| formula | space group | system | functional | electron work function [eV] |
|---|---|---|---|---|
| ThSc2(10-14) slab | #166 | - | r²SCAN | 3.40 |
| HfTi2Se6 | #162 | isolated sheet, 1 layer thick | rVV10 | 5.38 |
| L10 NiPt(0 0 1) slab | - | terminated by Pt over Ni | r²SCAN | 5.52 |
| Ti2Ni | - | (101) film, about 14 Å thick ({310} on the underlying cubic axes), with Nb for the outermost Ti | vdW-DF3-opt2 | 3.87 |
| Ta3Ru5B2(2 1 0) slab | #127 | terminated by 2 Ru (out of Ru2B2) over Ta | r²SCAN | 4.44 |
| MnCo4Ge6(1 1 0) slab | #121 | terminated by MnCo2Ge2 over Ge | r²SCAN | 4.73 |
| Fe4Co3Ni(1 1 -4) slab | #10 | - | r²SCAN | 4.87 |
| CaAu2Si2 | - | (100) film, about 11 Å thick, with Ag for the outermost Au | r²SCAN | 4.26 |
| Zr3Co3GaSi2 | Pnma | (101) surface | r²SCAN | 3.56 |
| AgCuZnSnTe4(0 0 1) slab | #82 | terminated by 2 Te over ZnSn | r2SCAN+rVV10 | 4.83 |
| YI2 | I4/mmm | (105) surface | r2SCAN+rVV10 | 3.57 |
| BaAlGe(10-10) slab | #187 | terminated by a half-occupied layer of Ba over Al | r²SCAN | 2.35 |
| Y3ScAl4 | P4/mmm | (101) surface, ending in half a plane of Sc over Al | r²SCAN | 3.44 |
| Ti3Ru4Zn | R-3m | (11-20) surface, 6.4 Å film | GGA-PBEsol | 4.72 |
| Sc2C | P-3m1 | (01-13) surface, ending in Sc over C | r²SCAN | 3.13 |
| ErPS(1 0 0) slab | #62 | terminated by P over ErS | r²SCAN | 3.81 |